Calculated properties

Within DFT-PBE, SiGeN$_{2}$O (space group No. 9) is found to have a cell volume of 264.2 Å³ and a number of formula units Z of 4.
CdTe (cadmium telluride) (space group No. 194) was studied in DFT-PBEsol, where its cell volume (Z = 2) equals 108.5 Å³ and its volume per atom equals 27.13 Å³.
TcLi$_{2}$Br$_{6}$ (space group No. 162) was studied in r2SCAN+rVV10, where its cell volume (9 atoms) equals 217.8 Å³.
Within DFT-PBEsol, Al$_{9}$GaIn$_{2}$N$_{12}$ (space group No. 157) is found to have a cell volume (24 atoms) of 271.7 Å³.
Within DFT-PBEsol, B1 yttrium monosulfide is found to have a cell volume of 162.1 Å³ and a number of formula units Z of 4.
Within SevenNet-0 (machine-learned potential), Sn$_{2}$AuCuSb$_{2}$ (space group No. 115) is found to have a cell volume (6 atoms) of 150.8 Å³.
Ba$_{2}$Zn(BO$_{3}$)$_{2}$ (space group C2/m, No. 12) was studied in DFT (r2SCAN), where its cell volume (22 atoms) equals 277.9 Å³ and its volume per atom equals 12.63 Å³.
Be$_{3}$Ca$_{2}$N$_{3}$F (space group No. 64) was studied in hybrid DFT (HSE06), where its cell volume (72 atoms) equals 794.2 Å³ and its volume per atom equals 11.03 Å³.
Within DFT-PBEsol, ordered GaSb$_{0.5}$P$_{0.5}$ (space group No. 26) is found to have a cell volume of 191.7 Å³, a number of atoms in the cell of 8 and a volume per atom of 23.97 Å³.
K3Cm(PO4)2 (space group P21/m) was studied in DFT (r2SCAN), where its cell volume equals 399.6 Å³, its number of atoms in the cell equals 28 and its volume per atom equals 14.27 Å³.
Within DFT-PBEsol, NiPt$_{4}$Fe$_{5}$ (space group No. 47) is found to have a cell volume (10 atoms) of 129.3 Å³.
Ta4NbAs2P3 (space group P63/mmc) was studied in DFT (r2SCAN), where its cell volume (20 atoms) equals 328.8 Å³.